{"formula": "hexagonal Ti3Se4(10-10) on a trigonal Ti6O(10-10) substrate", "xc": "r2SCAN+rVV10", "work of separation [J/m^2]": 2.60, "smallest cross-interface atomic separation [Å]": 2.13, "contact potential difference V_CPD [eV]": 0.79}
{"formula": "orthorhombic Pd5Tl", "sg": "Cmmm, no. 65", "xc": "PET-OMat-S (machine-learned potential)", "formation energy [eV/atom]": -0.14}
{"formula": "monoclinic ordered GeTe0.75Se0.25", "sg": "P2/c, no. 13", "xc": "r2SCAN+rVV10", "remark": "has imaginary modes", "minimum phonon frequency (negative if imaginary) [1/cm]": -96, "frequency of the highest phonon mode [1/cm]": 191}
{"formula": "B16Co57Ni27 amorphous alloy", "xc": "r²SCAN", "remark": "a learned potential made the glass; some cells are partly ordered", "density [g/cm^3]": 8.49}
{"formula": "orthorhombic MnInF5", "sg": "Immm, no. 71", "xc": "r2SCAN+U shifted to the HSE06 gap", "n∞": 1.45, "ε_inf": 2.12, "refractive index at 589 nm": 1.47, "zero-frequency electronic birefringence Δn(0)": 0.010, "Δn at 589 nm": 0.011, "Abbe's number": 60}
{"formula": "FeCoP", "sg": "Pnma", "case": "(100) surface, ending in Fe over Co", "xc": "r²SCAN", "outward displacement of the outermost Fe atoms relative to the slab centre [Å]": -0.27}
{"formula": "monoclinic AcCrO4F", "sg": "C2/m, no. 12", "xc": "r²SCAN", "formation energy [eV/atom]": -2.89}
{"formula": "cubic ReRuFeAl", "sg": "F-43m, no. 216", "xc": "DFT-LDA", "formation energy [eV/atom]": -0.10}
{"formula": "kesterite Cu2ZnGeS4", "sg": "I-4", "xc": "r2SCAN + SOC", "spin-splitting energy ΔE (VB) [meV]": 0.00, "spin-splitting coefficient αVB [eV Å]": 0.05, "conduction-band spin splitting Δc [meV]": 0.00}
{"formula": "monoclinic LiNi(CO3)(SO4)", "sg": "P21, no. 4", "xc": "r2SCAN+U", "AFM–PM transition temperature TN [K]": 18, "MFA critical temperature Tc [K]": 46, "Curie–Weiss temperature [K]": -17, "energy width of the spin-wave spectrum [meV]": 31}
{"formula": "tetragonal ScHf2Zn", "sg": "I4/mmm, no. 139", "xc": "r²SCAN", "calculated band gap [eV]": 0.00}
{"formula": "hexagonal Ca3BAsO3", "sg": "P63/mmc, no. 194", "xc": "GGA-PBEsol", "calculated band gap [eV]": 2.26}
{"formula": "tetragonal molybdenum monoboride", "case": "(001)-oriented surface", "xc": "r²SCAN", "E_surf [J/m^2]": 2.90}
{"formula": "monoclinic Cd3AlGa2As3Se3", "sg": "Cm, no. 8", "xc": "GGA-PBEsol", "bulk modulus B0 [GPa]": 60}
{"formula": "TiNi6Zn5", "sg": "Cmmm", "case": "(601) surface, no spin", "xc": "r²SCAN", "E_surf [J/m^2]": 1.66}
{"formula": "rhombohedral Mn2ScInO6", "sg": "R3, no. 146", "xc": "r2SCAN+U", "fully spin-polarised energy range at the top of the valence band [eV]": 2.04, "E_CBM(opposite spin) − E_CBM [eV]": 1.39}